First-principles data

HSE06+D3 run on GaTeCl (No. 61) finished: magnetic moment per formula unit = 0.00 μB
r²SCAN run on Ba3GaN3 (P63/m) finished: magnetic moment = 0.00 μB/formula unit
r²SCAN run on Li2SrHfO4 (I-42m) finished: net magnetic moment = 0.00 μB/formula unit
r2SCAN+rVV10 run on Pt3Rh4Se13 (No. 143) finished: total spin moment = 0.00 μB/formula unit
r²SCAN run on MgFeGe (No. 129) finished: magnetic moment per formula unit = 2.51 μB
r2SCAN+rVV10 run on K3TaO2F4 (No. 44) finished: magnetic moment = 0.00 μB per formula unit
r²SCAN run on ReCN (P63mc) finished: magnetic moment per formula unit = 0.00 μB
r2SCAN+rVV10 run on Cs2TeS3 (No. 14) finished: magnetic moment = 0.00 μB/formula unit
r²SCAN run on FeCu8 (No. 139) (remark: not the ground state) finished: net moment = 3.08 μB per formula unit
r²SCAN run on Fe4Ni5 (No. 123) finished: total magnetic moment = 15.19 μB/formula unit
r2SCAN+rVV10 run on KLiHgCl4 (Ama2) finished: total spin moment = 0.00 μB per formula unit
r²SCAN run on Nb5Fe (No. 65) (remark: other calculations of this phase find no net moment) finished: net magnetic moment per formula unit = 0.65 μB
PBEsol run on B2 HfCo (No. 221) (remark: the magnetic order is undecided) finished: magnetic moment per formula unit = 0.5 μB
PBEsol run on FeGe2SeTe2 (No. 156) (remark: not the ground state) finished: total magnetic moment per formula unit = 3.29 μB
r²SCAN run on CrOs3B8 (P63/mmc) finished: total spin moment per formula unit = 0.00 μB
r²SCAN run on orthorhombic Ni2Si finished: magnetic moment = 0.00 μB per formula unit
r²SCAN run on Rb2ZnSnSe4 (No. 121) finished: total magnetic moment = 0.00 μB/formula unit
r²SCAN run on B2 CoFe (No. 221) finished: net moment per formula unit = 4.82 μB
r²SCAN run on YMo5 (F-43m) finished: total spin moment = 0.00 μB per formula unit
r²SCAN run on Sc2Ir2B (No. 139) finished: total spin moment = 0.00 μB/formula unit
r²SCAN run on La3BiO6 (No. 36) finished: magnetic moment per formula unit = 0.00 μB
r²SCAN run on Ga8Si (No. 139) finished: total magnetic moment = 0.00 μB/formula unit
r2SCAN+rVV10 run on Sr2HgSn (No. 63) finished: total magnetic moment = 0.00 μB per formula unit
HSE06+D3 run on CsLa2Br5 (No. 140) finished: total spin moment = 0.00 μB per formula unit